DFT results

According to r2SCAN, Mn4ZnInC2 (P-6m2) has a cell volume V (8 atoms) of 97.60 Å³.